First-principles data

Sr8Bi5Se (I-4) was studied in r2SCAN+rVV10, where its elastic constant (C16) equals -3.8 GPa.